When NaAgYInI6 (space group R3) (+1% biaxial strain in the (0001) plane) is calculated with DFT-HSE06, the calculated band gap is 3.3 eV.
We ran r²SCAN+rVV10 on Mn₃MoNbP₅ (space group Pnma) and found that its density is 5.95 g cm⁻³, its formation energy ΔEcp relative to the most competing phases is 15 meV per atom, its E_coh per atom is 4.80 eV per atom and its density of states at the Fermi level is 0.45 per eV per atom.
We ran DFT-r2SCAN on MoPr₂C₂ (space group P4₂/mnm) and found that its bare conduction-electron plasma energy Ep is 2.11 eV, its minimum unscreened plasma energy over polarizations is 1.19 eV, its lowest volume plasmon energy Ep is 14.08 eV, its αs (opaque sample) is 48 %, its T_vis of a 10 nm film is 30 % and its hyperbolic window width is 0.00 eV.
When Rb2Sc2UTe6 (space group C2/m) is calculated with r²SCAN+rVV10, the n-type DOS effective mass is 7.6 m0, the NC (300 K) is 5.3e+20 per cm³, the energy offset of the next same-spin conduction band is 0.05 eV, the hole effective mass is 0.77 m0, the mdh* is 1.2 m0 and the effective valence band density of states (300 K) is 3.5e+19 per cm³.
When Al₃Cr₂V₄C₃ (space group C2/c) is calculated with DFT-r2SCAN, the mean atomic volume is 12 Å³/atom.
When AgSbF6 (space group Ia-3) is calculated with DFT-r2SCAN (remark: has imaginary modes), the high-frequency dielectric constant is 2.42, the optical index n is 1.56, the Δn is 0.000, the optical reflectivity at photon energies below Eg is 0.047, the high-frequency polarizability α∞ is 8.82 Å³ per formula unit and the ωLO,max is 674 cm⁻¹.
We ran DFT-r2SCAN on Ga₂V₄N (space group I4₁/amd) and found that its mean atoms-in-molecules (AIM) charge on V is 0.87 e, its mean atoms-in-molecules (AIM) charge on Ga is -0.81 e and its mean atoms-in-molecules (AIM) charge on N is -1.84 e.
When ZnAl₂V₂ (space group P1̄) is calculated with DFT-r2SCAN, the density of states within about 0.4 eV of the Fermi energy is 0.633 states/eV per atom and the highest Gamma-point phonon wavenumber of the calculated cell is 353.0 cm⁻¹.
When Sc₄Cu₃Ba₃O₁₂ (space group I4/mcm) is calculated with DFT-r2SCAN, the calculated direct band gap is 2.09 eV.
When ZrSi₂CGe₂ (space group Imm2) (+3% biaxial strain in (100), no Poisson relaxation) is calculated with PET-OMat-S (machine-learned potential), the E(ε) − E(0) is 22.71 meV per atom and the average of the two in-plane principal stresses (tension taken as positive) is 5.944 GPa.
When Al₃Zn₂Ba₂ (space group C2/m) is calculated with DFT-r2SCAN, the ratio of absorption cross-section to particle volume for a small sphere suspended in water at wavelengths of 400 to 700 nm is 17 μm²/μm³ and the ratio of absorption cross-section to particle volume for a small sphere suspended in water at wavelengths of 700 to 1350 nm is 6.2 μm²/μm³.
We ran r²SCAN with HSE06 band edges on an Y monovacancy (VY) in cubic yttria (8a (0, 0, 0)) and found that its zero-phonon line for electron capture in charge state -2 is 3.66 eV, its reorganisation energy λ for electron capture by a centre of charge -2 is 1.13 eV, its mean phonon energy ħω for electron capture at q = -2 is 49 meV, its Huang–Rhys factor (lower bound) for electron capture in the -2 charge state is 22.9, its classical activation energy for non-radiative electron capture by a centre of charge -2 is 1.42 eV and its vertical emission energy for radiative electron capture by the -2 state is 2.54 eV.
We ran DFT-r2SCAN on Li6Au2Zn (space group R-3m) and found that its mean atomic volume is 15 Å³/atom.
When PuNa₂SbS₄ (space group P2/m) is calculated with DFT-r2SCAN, the m* of holes at 5° from the a-axis is 5.7 m0, the b-axis hole effective mass is 15 m0 and the m* of holes at 5° from the normal to (001) is 25 m0.
When CsSbCl6 (space group R-3) is calculated with DFT (LDA), the Voigt–Reuss–Hill shear modulus is 9.26 GPa, the Young's modulus (Voigt–Reuss–Hill average) is 24.02 GPa, the c11 is 34.65 GPa, the c12 is 13.62 GPa and the c13 is 9.36 GPa.
We ran DFT-r2SCAN on Zr₃Hf₂MgN₆ (space group C2/m) and found that its bare conduction-electron plasma energy Ep is 5.64 eV, its minimum unscreened plasma energy over polarizations is 4.82 eV, its lowest volume plasmon energy Ep is 2.80 eV, its transparency bandwidth above the plasmon resonance is 0.00 eV, its plasmonic quality factor −ε1/ε2 at 633 nm is 2.4 and its αs (opaque sample) is 31 %.
When Cr₃FeZn₂O₈ (space group R3̄m) is calculated with r²SCAN+U shifted to the HSE06 gap, the index of refraction at 589 nm for light polarized perpendicular to the c-axis is 2.17 and the refractive index n in the crystallographic c direction at λ = 589 nm is 2.18.
When Ga₂Ni₄YLa (space group P6̄m2) (+3.6% isotropic strain within the (0001) plane) is calculated with HLE17, the density of states within about 0.2 eV of the Fermi energy is 0.708 states/eV per atom.
When Pd₂Y₅Te₂ (space group Cmce) is calculated with r²SCAN+rVV10, the Y 4d contribution to N(EF) in states per eV per Y atom is 1.15, the Pd 4d contribution to N(EF) in states per eV per Pd atom is 0.13, the Te 5s contribution to N(EF) in states per eV per Te atom is 0.018 and the Te 5p contribution to N(EF) in states per eV per Te atom is 0.091.
When IrRuSc₂ (space group P4/mmm) is calculated with DFT-HSE06, the mean atomic volume is 16 Å³/atom.
When electron transport in CdCa₂As₂ (space group Cmc2₁) is calculated with HSE06 + spin-orbit coupling, the largest ratio of power factor to scattering time at room temperature with a thermopower of at least 100 μV/K in magnitude is 3.4 ×10¹⁰ W/(m K² s).
We ran DFT-r2SCAN on Tc₇C (space group P2₁) and found that its mean atomic volume is 13 Å³/atom.
We ran DFT-r2SCAN on La2Mg3Al (space group R-3m) and found that its lanthanum 5d occupation number per atom is 2.7, its occupied La 5d band centre relative to EF is -1.27 eV, its lanthanum 4f occupation number per atom is 0.1, its occupied La 4f band centre relative to EF is -0.75 eV, its aluminum 3p occupation number per atom is 2.8 and its occupied Al 3p band centre relative to EF is -1.78 eV.
When Ca₃H₅Cl (space group Cmcm) is calculated with DFT-r2SCAN, the r2SCAN gap without SOC is 2.45 eV.